DFT-LDA predicts that K2CaMgF6 (Fm-3m) (remark: doubtful: it includes the strain energy of another functional's geometry) has an energy of mixing from KMgF3 and KCaF3 in the Pm-3m structure of -3.447 meV/atom.

DD-r2SCANH with spin-orbit coupling gives Ca3TeO6 (R-3) a calculated band gap of 6.66 eV.

r²SCAN gives TiGe2O6 (Pmn21) an electronic permittivity by r2SCAN of 4.92.

GGA-PBEsol gives TlScSe2 (I4/mcm) (remark: doubtful) a mean electron mass of 0.40 electron masses.

GGA-PBE gives K2CrSe2 (Cmc21) a largest atomic moment of 3.40 μB, a magnetisation of 0.00 T and a lead of parallel spins over the best other order of -3.3 meV per magnetic atom.

r2SCAN+rVV10 gives Cs2Ag3BH4 (R3m) a least plasma energy over polarisations of 0.25 eV, a share of sunlight that a flat surface absorbs of 42 %, a plasmonic quality −ε1/ε2 at 633 nm of 1.11, a reflectance at 633 nm of 61 %, a transmittance of daylight through a film 10 nm thick of 89 % and a contrast of the reflectance between polarisations at 633 nm of 68 points.

r²SCAN predicts that Ru2PtBe (P4mm) has a reflectance at 58.4 nm by TDDFT of 25.6 %, a reflectance at 30.4 nm by TDDFT of 1.4 %, a depth of absorption at 58.4 nm by TDDFT of 4.6 nm and a depth of absorption at 30.4 nm by TDDFT of 15.3 nm.

Experimentally, TiAl3 (phase not stated) has a band gap of 0 eV (metallic, no gap). r²SCAN gives cubic TiAl3 a calculated band gap of 0.00 eV.